Simulation summary

At the r²SCAN+D3(BJ)-ATM+SOC level, Sn<sub>3</sub>S<sub>3</sub>Se<sub>2</sub>Te [R3] shows a unit-cell volume (hexagonal axes) of 701.9 Å³, a number of atoms in the cell of 27 and a volume per atom of 26.00 Å³.
According to r²SCAN+rVV10, CsRb3NaI3 [Pm-3m] has a unit-cell volume (8 atoms) of 439.2 Å³.
According to r²SCAN+rVV10, Rb3I2 [R-3m] has a unit-cell volume (hexagonal axes, 15 atoms) of 877.8 Å³.
At the r2SCAN level, Ag2CdGeTe4 [I-42m] shows a unit-cell volume of 516.2 Å³ and a number of atoms in the cell of 16.